{"formula": "RbNa2Mn3(P2O7)2Cl", "sg": "C2/c", "xc": "r²SCAN+U", "elastic constant (C46) [GPa]": -3.5}